First-principles data

orthorhombic Fe10AlGa5 (space group Immm) by r²SCAN (remark: doubtful: it relaxed to a cell whose proportions differ from the given one's by over 8%) → unit cell volume (32 atoms) 404.1 Å³
rhombohedral MoMn (space group R-3m) by GGA-PBEsol (remark: not the ground state) → unit cell volume (hexagonal axes, 6 atoms) 79.16 Å³, volume per atom 13.19 Å³
monoclinic Mo3Ni2AgAl15 (space group Cm) by HSE (remark: doubtful: the cell isn't fully relaxed) → volume of the conventional unit cell (42 atoms) 641.7 Å³
trigonal Sr2Mg12Sn7 (space group P-3) by r²SCAN → cell volume 541.4 Å³, number of formula units Z 1, volume per atom 25.78 Å³
orthorhombic PbAs2S4 (space group Pnma) by GGA-PBE → conventional cell volume (Z = 4) 662.4 Å³, volume per atom 23.66 Å³
orthorhombic CaMgAg4Si2S8 (space group Amm2) by r²SCAN → unit cell volume 716.9 Å³, number of atoms in the cell 32
LiAuGe2Cl6 (space group R-3) by r²SCAN → volume of the conventional unit cell (hexagonal axes, 30 atoms) 989.1 Å³
beta2-Na2ThF6 by r²SCAN → cell volume V 117.5 Å³, number of atoms in the cell 9
orthorhombic Ga2SnTe4 (space group Cccm) by r²SCAN+rVV10 → cell volume (28 atoms) 866.9 Å³
rhombohedral B5N2PAs2 (space group R3m) by MACE-MPA-0 (machine-learned potential) → unit cell volume (hexagonal axes) 305.3 Å³, number of formula units Z 3, volume per atom 10.18 Å³
Li3AuS2 (space group P42/mcm) by r²SCAN → conventional cell volume (12 atoms) 209.6 Å³, volume per atom 17.47 Å³
cubic Cu2C (space group Fm-3m) by GGA-PBEsol → unit-cell volume (Z = 4) 118.5 Å³, volume per atom 9.872 Å³
NaNi2F6 (space group Imm2) by r²SCAN+U → volume of the unit cell (18 atoms) 212.8 Å³
ilmenite-type ZnMnO3 by PET-OMat-S (machine-learned potential) → unit cell volume (hexagonal axes) 307.6 Å³, number of atoms in the cell 30, volume per atom 10.25 Å³
PbMg7S6Se2 (space group P3m1) by r²SCAN → cell volume V (16 atoms) 396.5 Å³
monoclinic AlGaS2Se (space group Cm) by SevenNet-0+D3(BJ) (machine-learned potential) → unit cell volume (10 atoms) 218.1 Å³, volume per atom 21.81 Å³
triclinic Zr2TaNb5S12 (space group P1) by LC-ωPBE → conventional cell volume 421.2 Å³, number of atoms in the cell 20, volume per atom 21.06 Å³
tetragonal Cd2OTe (space group I-42d) by PET-OMAD-S (machine-learned potential) → cell volume (Z = 4) 373.9 Å³
tetragonal InSbSe2 (space group P4/mmm) by PET-OMat-S (machine-learned potential) → cell volume 106.8 Å³, number of formula units Z 1, volume per atom 26.70 Å³
L12 NiPt3 (space group Pm-3m) by LDA → cell volume V 54.72 Å³, number of atoms in the cell 4
trigonal TiMo2SiC4 (space group P3m1) by GGA-PBEsol → unit cell volume 96.78 Å³, number of atoms in the cell 8, volume per atom 12.10 Å³
orthorhombic K2CaPbSb2 (space group Ibam) by r²SCAN+rVV10 → cell volume V (24 atoms) 910.3 Å³, volume per atom 37.93 Å³
Pt6SiGe3 (space group C2/m) by GGA-PBEsol → cell volume V 312.9 Å³, number of atoms in the cell 20
monoclinic Ir2Hg5 (space group C2/m) by r²SCAN+SOC → unit cell volume 309.3 Å³, number of formula units Z 2